1. Li<sub>2</sub>CaMnI<sub>6</sub> (lithium calcium manganese iodide) (R3): r2SCAN+U+rVV10 mean electron effective mass 3.00 m_e
2. K6SrI8 (Fm-3m): r2SCAN+rVV10 mean electron effective mass 0.35 m_e
3. AuTeI (P2<sub>1</sub>/c): r2SCAN+rVV10 mean electron effective mass 0.69 m_e
4. AgZn<sub>2</sub>AlSe<sub>3</sub>S (Cm): r²SCAN mean electron effective mass 0.16 m_e
5. RbIn<sub>3</sub>S<sub>5</sub> (rubidium indium sulfide) (P2/m): r2SCAN+rVV10 mean electron effective mass 0.50 m_e
6. Sn2HfSSe5 (P3m1): rev-vdW-DF2 mean electron effective mass 0.39 m_e
7. Ca3BiO3Cl3 (Pnma): r²SCAN mean electron effective mass 7.80 m_e
8. Sr<sub>6</sub>N<sub>3</sub>H<sub>2</sub>Br (P-3m1): r²SCAN mean electron effective mass 0.96 m_e
9. BaNb<sub>2</sub>O<sub>4</sub> (barium niobium oxide) (Pbcm): r²SCAN mean electron effective mass 1.50 m_e
10. RbHSO<sub>3</sub> (P-1): GGA-PBEsol mean electron effective mass 1.33 m_e
11. Ag<sub>2</sub>AlF<sub>5</sub> (silver aluminum fluoride) (Cmcm): r²SCAN mean electron effective mass 0.66 m_e
12. Cs3HF2 (P-3m1): rev-vdW-DF2 mean electron effective mass 0.47 m_e
13. CsCl-type TlI (Pm-3m): r2SCAN+rVV10 mean electron effective mass 0.35 m_e
14. Ga<sub>2</sub>AlPAs<sub>2</sub> (P3m1): GGA-PBEsol mean electron effective mass 0.07 m_e
15. Se<sub>3</sub>S (P1): rev-vdW-DF2 mean electron effective mass 0.77 m_e
16. InRhO<sub>3</sub> perovskite: r²SCAN mean electron effective mass 0.68 m_e
17. K<sub>2</sub>Se<sub>5</sub> (potassium selenide) (C2/m), at 2 GPa: HSE mean electron effective mass 0.38 m_e
18. CO<sub>2</sub> (Pbcn), at 3 GPa: r2SCAN-L mean electron effective mass 0.77 m_e
19. KInTe2 (I4/mcm): r2SCAN+rVV10 mean electron effective mass 0.30 m_e
20. MgCdZn<sub>4</sub>Se<sub>6</sub> (magnesium cadmium zinc selenide) (P3m1), [1-100] axis strained uniaxially by -0.75%: r²SCAN mean electron effective mass 0.13 m_e
21. Hf<sub>2</sub>N<sub>2</sub>Se (Immm): LDA (remark: doubtful) mean electron effective mass 0.40 m_e
22. Mn<sub>3</sub>WO<sub>6</sub> (manganese tungsten oxide) (R-3): r2SCAN+U mean electron effective mass 1.50 m_e
23. CaCuO2 (Cmmm): r²SCAN mean electron effective mass 1.60 m_e
24. Bi3ZrNbO9 (P21): r²SCAN mean electron effective mass 0.72 m_e